VInSe2 (space group P-6m2), [0001]–[1-100] shear strain: +1.5% | PBEsol+DMFT | largest lasting moment of a d shell in the paramagnet 0.392 μB | largest instantaneous moment of a d shell 1.909 μB | mass enhancement of the quasiparticles 1.344